Calculated properties

[optPBE-vdW] orthorhombic TaMoAsBi in Imm2: unit cell volume (Z = 2) = 176.5 Å³, volume per atom = 22.06 Å³
[r²SCAN] tetragonal Na2AgPS4 in I-4: unit cell volume = 354.9 Å³, number of formula units Z = 2
[r²SCAN] alpha-NaN3: unit cell volume = 111.9 Å³, number of atoms in the cell = 8
[r²SCAN+SOC] RbTlPdF3Br in Pm: unit cell volume (Z = 1) = 156.4 Å³
[PET-MAD-S 1.6 (machine-learned potential)] monoclinic Na6H4ClF in C2/m: unit cell volume = 364.5 Å³, number of formula units Z = 2
[PET-OMAD-S (machine-learned potential)] InSb in C2/m: unit cell volume = 104.7 Å³, number of formula units Z = 2, volume per atom = 26.17 Å³
[r²SCAN] tetragonal Ba2RuMgN in P4/mmm: unit cell volume = 132.4 Å³, number of atoms in the cell = 5, volume per atom = 26.47 Å³
[rev-vdW-DF2] BiSeCl in R3m: unit cell volume (hexagonal axes) = 271.5 Å³, number of atoms in the cell = 9, volume per atom = 30.17 Å³
[PET-OMAD-S (machine-learned potential)] rhombohedral In6WO12 in R-3: unit cell volume (hexagonal axes) = 704.4 Å³, number of formula units Z = 3, volume per atom = 12.36 Å³
[DFT-LDA] A15 Mo3Pt in Pm-3n: unit cell volume (Z = 2) = 120.3 Å³, volume per atom = 15.03 Å³
[HSE] zabuyelite (Li2CO3) in C2/c: unit cell volume (24 atoms) = 234.7 Å³
[DFT-LDA] monoclinic PbZn3TeS3 in Pm: unit cell volume = 181.8 Å³, number of atoms in the cell = 8, volume per atom = 22.72 Å³
[r²SCAN+rVV10] half-Heusler TiCoSb: unit cell volume (12 atoms) = 198.7 Å³, volume per atom = 16.56 Å³
[r²SCAN] NiSi in Immm: unit cell volume (Z = 12) = 300.0 Å³
[MACE-MPA-0 (machine-learned potential)] Ti2Co3Al in Cmmm: unit cell volume = 152.1 Å³, number of atoms in the cell = 12
[PET-MAD-S 1.6 (machine-learned potential)] trigonal Hg2SSe in P3m1: unit cell volume = 111.8 Å³, number of formula units Z = 1, volume per atom = 27.95 Å³
[GGA-PBE] hexagonal Be2TiN2 in P6_3/mmc: unit cell volume = 76.40 Å³, number of formula units Z = 2
[r²SCAN] YSc2Zr2N5 in R-3m: unit cell volume (hexagonal axes, 30 atoms) = 368.4 Å³
[HSE] tetragonal Li2MgGeS4 in I-4: unit cell volume = 333.7 Å³, number of atoms in the cell = 16
[r²SCAN] zinc-blende CuI: unit cell volume (Z = 4) = 221.5 Å³
[r²SCAN] LaGaAsBi in C2221: unit cell volume (Z = 4) = 427.5 Å³
[GGA-PBEsol] Hf4InAl in Cmmm: unit cell volume = 246.7 Å³, number of atoms in the cell = 12
[MACE-MPA-0 (machine-learned potential)] Fe3PtPdNi in Amm2: unit cell volume = 159.1 Å³, number of formula units Z = 2, volume per atom = 13.26 Å³
[r²SCAN+rVV10] cubic BaIrP in P2_13: unit cell volume (12 atoms) = 271.4 Å³
[GGA-PBEsol] TiVSiGe in Pm: unit cell volume (4 atoms) = 56.49 Å³
[PET-OMAD-S (machine-learned potential)] trigonal Li2HfF6 in P-31m: unit cell volume (Z = 1) = 98.30 Å³
[r²SCAN+U] monoclinic K2PbNpCl8 in P2/m: unit cell volume (12 atoms) = 411.2 Å³
[r²SCAN+rVV10] rhombohedral CaSn4Te5 in R-3m: unit cell volume (hexagonal axes, Z = 3) = 960.3 Å³
[GGA-PBEsol] trigonal In2GaN3 in P3m1: unit cell volume (12 atoms) = 169.3 Å³, volume per atom = 14.11 Å³
[HISS] orthorhombic ordered TaRuGa0.5Al0.5 in Amm2: unit cell volume = 178.8 Å³, number of atoms in the cell = 12
[MACE-MPA-0+D3(BJ) (machine-learned potential)] delafossite YCuO2 in R-3m: unit cell volume (hexagonal axes) = 187.1 Å³, number of formula units Z = 3
[r²SCAN] monoclinic Nb3Sb3O13 in Cm: unit cell volume (Z = 2) = 590.5 Å³